DFT results

With r²SCAN+U, we obtain for orthorhombic manganese indium oxide (Mn2InO5) [Pbam, no. 55] a magnetic moment of 0.00 μB/formula unit.

Calculations on monoclinic indium selenide (In2Se5) [P21/m, no. 11] with r²SCAN+rVV10 yield a magnetic moment of 0.00 μB/formula unit.

With r2SCAN meta-GGA, we obtain for Sr2CoWO6 [Fm-3m] (remark: another spin order may be lower) a magnetic moment of 3.0 μB/formula unit.

Calculations on tetragonal He2CoFeF6 [P4/mmm, no. 123] with r²SCAN+U yield a magnetic moment of 0.00 μB/formula unit.

Calculations on Cs2Cr2OF5 [Fmm2] with r²SCAN+U yield a magnetic moment of 0.00 μB/formula unit.

With r2SCAN meta-GGA, we obtain for tetragonal KCu2IBr2 [P-4m2, no. 115] a magnetic moment of 0.00 μB/formula unit.

With r2SCAN meta-GGA, we obtain for rhombohedral zirconium titanium carbide (Zr3TiC4) [R-3m, no. 166] a magnetic moment of 0.00 μB/formula unit.

With r2SCAN meta-GGA, we obtain for trigonal intermetallic Ti4MoSn3 [P-31m, no. 162] a magnetic moment of 0.00 μB/formula unit.

With r²SCAN+rVV10, we obtain for CrAu5 [Cmmm] a magnetic moment of 0.00 μB/formula unit.

With optB88-vdW, we obtain for rhombohedral Bi2GeTe4 [R-3m, no. 166] a magnetic moment of 0.00 μB/formula unit.

Calculations on monoclinic RuPS [P21/c, no. 14] with r2SCAN meta-GGA yield a magnetic moment of 0.00 μB/formula unit.

With SOGGA11, we obtain for monoclinic BaLaNiSbO6 [Cm, no. 8] (remark: another spin order may be lower) a magnetic moment of 2.0 μB/formula unit.

With AM05, we obtain for hexagonal intermetallic TiCo7 [P-6m2, no. 187] (remark: doubtful) a magnetic moment of 8.50 μB/formula unit.

Calculations on orthorhombic neodymium gallium telluride (Nd2GaTe) [Cmcm, no. 63] with r2SCAN meta-GGA (remark: 4f moments left out; the magnetic order is undecided) yield a magnetic moment of 0.35 μB/formula unit.

Calculations on monoclinic lead osmium chloride (PbOsCl6) [C2/c, no. 15] with r²SCAN+rVV10 yield a magnetic moment of 0.00 μB/formula unit.

Calculations on U4Co3Ni [R3m] with r2SCAN meta-GGA yield a magnetic moment of 4.97 μB/formula unit.